| compound | space group | theory | result |
|---|---|---|---|
| IrPtP3S | P21 | r²SCAN | cell volume per atom 15.4 Å³/atom |
| tetragonal TaPd₁₂In₃ | P4/mmm | r²SCAN | bare plasma frequency ωpl 3.30 eV; Fermi velocity vF (rms) 4.50 ×10⁵ m/s; figure of merit ρ0λ 22.8 ×10⁻¹⁶ Ω m²; ωp,min 1.90 eV; maximum Drude plasma frequency 3.81 eV; ρ0λ along the best axis 17.8 ×10⁻¹⁶ Ω m² |